Calculated properties

Q: What does r2SCAN+rVV10 give for BaC [Amm2, no. 38]?
A: The magnetic moment per atom is 0.00 μ_B/atom.

Q: What does HSE06 give for Hf4GaN2 [Cmcm, no. 63]?
A: The calculated energy band gap is 0.00 eV.

Q: What does r2SCAN give for NiVO4 [C2/c, no. 15] (temperature: 300) (remark: without scattering by spins)?
A: The lattice contribution to the thermal conductivity at 300 K, maximized over direction (Boltzmann equation, r2SCAN functional) is 15.18 W m⁻¹ K⁻¹, the r2SCAN-BTE orientationally averaged lattice thermal conductivity at 300 K in the isotopically pure limit is 11.82 W m⁻¹ K⁻¹, the phononic thermal conductivity κ_ph parallel to the crystallographic a axis at 300 K from the BTE at the r2SCAN level is 14.12 W m⁻¹ K⁻¹, the b-axis lattice thermal conductivity at 300 K from the Boltzmann transport equation with r2SCAN is 11.38 W m⁻¹ K⁻¹ and the lattice thermal conductivity along the c axis at 300 K (BTE, r2SCAN) is 9.44 W m⁻¹ K⁻¹.

Task: estimate the r2SCAN+rVV10 result for Ag(001) on BP(110) (zinc blende structure) (remark: this method failed its lab check).
Answer: ideal work of separation 1.51 J/m², interfacial work of adhesion (bounded above by 2γ of the metal) 1.51 J/m² and contact angle 80 degrees

Q: What does PBEsol give for ZnAu2GeS2Se2 [C2, no. 5]?
A: The compression modulus is 23 GPa.

Task: estimate the r2SCAN result for Cr23C6 [Fm-3m].
Answer: Drude plasma frequency 0.94 eV, RMS Fermi velocity 0.85 ×10⁵ m/s, ρ_0λ product 51.9 ×10⁻¹⁶ Ω m² and spin polarization P of the electric current 22 %

Q: What does WC give for Ag2Ge4O9 [Pca21, no. 29]?
A: The calculated lowest direct band-gap energy E_dir is 0.440 eV.

Q: What does r2SCAN give for CoTa3S6 [P6322]?
A: The electronic density of states at the Fermi level N(E_F) is 0.32 per eV per atom.

Q: What does r2SCAN+rVV10 give for an orthorhombic InPO4 (011)/tetragonal WO3 (001) stack?
A: The shortest distance across the interface is 2.06 Å and the interface dipole Δ is 0.93 eV.

Task: estimate the r2SCANh result for Zn16OsSi15N32 [P1, no. 1].
Answer: calculated E_gap with SO coupling 2.21 eV, mass per unit volume 5.27 g/cm^3 and decomposition energy ΔE_d (compound minus competing phases) 54 meV/atom

Task: estimate the r2SCAN+rVV10 result for a (001)-oriented surface of HfTe [P4/nmm, no. 129] (Te termination above Hf).
Answer: surface energy σ 0.27 J/m²

Q: What does Meep, on r2SCAN with the gap of HSE06 give for MnCoSi3 [Pbcn, no. 60]?
A: The wire-grid polarisation extinction ratio for 365 nm light is 38.3 dB and the transmittance of the wire-grid polariser at a wavelength of 365 nm is 62 %.

Q: What does r2SCAN+rVV10 give for SrIn2Se2S2 [Cccm, no. 66]?
A: The single-crystal elastic constant C11 is 108 GPa, the single-crystal elastic constant C12 is 18.6 GPa, the single-crystal elastic constant C13 is 22.0 GPa, the single-crystal elastic constant C22 is 55.2 GPa, the single-crystal elastic constant C23 is 18.8 GPa and the single-crystal elastic constant C33 is 61.8 GPa.

Q: What does PBEsol give for MgZn6Te7 [R3m, no. 160]?
A: The Debye temperature from elastic wave velocities is 215.0 K.

Q: What does r2SCAN give for MgRhGa [P-62m]?
A: The electronic density of states at the Fermi level N(E_F) is 0.35 per eV per atom.

Q: What does r2SCAN give for Ba4BiSbO8 [Cmmm]?
A: The ΔE_hull is 5 meV/atom, the energy of cohesion is 4.96 eV per atom, the mass per unit volume is 6.76 g/cm^3 and the E_form (SOC) is -2.367 eV per atom.

Task: estimate the r2SCAN result for AgMnOS [P4/nmm, no. 129].
Answer: EFG tensor eigenvalue V_zz for Ag 5.81 ×10²¹ V/m², electric field gradient asymmetry η at the silver nucleus 0.00, EFG tensor eigenvalue V_zz for Mn -2.98 ×10²¹ V/m², electric field gradient asymmetry η at the manganese nucleus 0.00, unsigned quadrupole coupling constant (QCC) of Mn 23.8 MHz and maximum manganese nuclear quadrupole resonance (NQR) frequency 7.14 MHz

Q: What does r2SCAN give for CsCl-type CoSi?
A: The magnetic moment per atom is 0.46 μ_B/atom.

Q: What does r2SCAN give for NbCuGaAl [Pmmm, no. 47]?
A: The EFG tensor eigenvalue V_zz for Al is 3.02 ×10²¹ V/m², the electric field gradient asymmetry η at the aluminum nucleus is 0.49, the unsigned quadrupole coupling constant (QCC) of Al is 10.7 MHz and the maximum aluminum nuclear quadrupole resonance (NQR) frequency is 3.08 MHz.

Task: estimate the HSE06 result for MgHfPd2 [Fm-3m, no. 225] ((111)-plane biaxial strain: +2%).
Answer: density of electronic states g(E) within roughly 0.2 eV on either side of the Fermi level 0.454 states/eV per atom, mean Fermi speed 7.539 10⁵ m/s, strain energy 7.732 meV/atom and half-trace of the in-plane stress tensor (compression negative) 3.656 GPa

Task: estimate the r2SCAN result for Ag2Mn2GeS6 [C2/m, no. 12].
Answer: EFG tensor eigenvalue V_zz for Ag -14.5 ×10²¹ V/m², electric field gradient asymmetry η at the silver nucleus 0.26, EFG tensor eigenvalue V_zz for Mn 1.97 ×10²¹ V/m², electric field gradient asymmetry η at the manganese nucleus 0.23, unsigned quadrupole coupling constant (QCC) of Mn 15.7 MHz and maximum manganese nuclear quadrupole resonance (NQR) frequency 4.67 MHz

Task: estimate the PET-OMat-S (machine-learned potential) result for AgCuAuSn [Pmmm].
Answer: compression modulus 89 GPa

Task: estimate the r2SCAN result for AlWO4 [C2/m, no. 12].
Answer: calculated energy band gap 1.41 eV

Task: estimate the r2SCAN+rVV10 result for LiAuF4 [Cmc21, no. 36].
Answer: mass per unit volume 6.18 g/cm^3, decomposition energy ΔE_d (compound minus competing phases) 52 meV/atom and energy of cohesion 3.34 eV per atom

Q: What does PET-OMAD-S (machine-learned potential) give for Sc3MoRu2 [P4/mmm]?
A: The Hill shear modulus is 42.14 GPa, the aggregate Young's modulus Y (VRH) is 114.1 GPa, the stiffness matrix element C11 is 199.4 GPa, the stiffness matrix element C12 is 109.3 GPa, the stiffness matrix element C13 is 98.31 GPa and the stiffness matrix element C33 is 168.4 GPa.

Q: What does r2SCAN give for La2Y3Ga4 [P21/c]?
A: The Drude plasma frequency is 1.44 eV, the RMS Fermi velocity is 1.77 ×10⁵ m/s, the ρ_0λ product is 45.1 ×10⁻¹⁶ Ω m², the minimum plasma frequency is 1.16 eV, the maximum plasma frequency is 1.60 eV and the product of resistivity and electron mean free path along the most favourable axis is 35.7 ×10⁻¹⁶ Ω m².

Task: estimate the MGGAC result for ordered Sn0.5Si2.5N4 [Pm, no. 6].
Answer: strong optical absorption onset E_onset at 10 μm⁻¹ 5.374 eV, optical reflectance for 589 nm light 11.23 %, RI at 589 nm 2.008, optical extinction coefficient at a wavelength of 589 nm 0.000, RI at 193 nm 2.417 and optical extinction coefficient at a wavelength of 193 nm 0.308

Task: estimate the PBEsol result for Nb4Pt [C2/m, no. 12].
Answer: density of electronic states g(E) within roughly 0.2 eV on either side of the Fermi level 0.810 states/eV per atom, Hill shear modulus 75.46 GPa, aggregate Young's modulus Y (VRH) 202.0 GPa, Hill-averaged Poisson ratio 0.338, speed of sound (longitudinal, polycrystalline) 5.255 km s⁻¹ and transverse elastic wave velocity in the polycrystal 2.598 km s⁻¹

Task: estimate the r2SCAN+rVV10 result for CaPt2Bi2 [P21/m, no. 11].
Answer: EFG tensor eigenvalue V_zz for Ca 4.62 ×10²¹ V/m², electric field gradient asymmetry η at the calcium nucleus 0.44, unsigned quadrupole coupling constant (QCC) of Ca 4.56 MHz and maximum calcium nuclear quadrupole resonance (NQR) frequency 0.957 MHz

Q: What does r2SCAN+rVV10 give for LiAu2F8 [C2/m, no. 12]?
A: The exfoliation energy is 30.8 meV/Å^2, the energy per atom required to isolate a layer from the bulk is 80 meV/atom, the ionization potential of the 2D sheet is 8.55 eV and the monolayer electron affinity is 8.33 eV.

Q: What does r2SCAN give for LaMg2Si2 [I4/mmm, no. 139]?
A: The calculated energy band gap is 0.00 eV.

Task: estimate the r2SCAN result for La2SiO4Te [Pbcm, no. 57].
Answer: linear pressure coefficient of E_g 18.8 meV/GPa, calculated V(dE_g/dV) -2.02 eV, calculated logarithmic volume derivative of the minimum direct bandgap -2.47 eV and bulk modulus −V(∂P/∂V) 108 GPa